Crystal & Space group & Theory & Remark & Bulk-to-shear modulus ratio & Compressional wave velocity [km/s] & Shear-wave speed c_s [km/s] & Average sound velocity [km/s] & θ_Debye [K] & κ_min [W m-1 K-1] \\
\hline
tetragonal AcCuOS & #129 & r2SCAN & - & 2.13 & 4.22 & 2.27 & 2.53 & 287 & 0.71 \\
Hf2MoB6 & P6/mmm & r2SCAN & metallic, and in good metals electrons carry most of the heat & 1.25 & 7.45 & 4.64 & 5.11 & 718 & 2.1 \\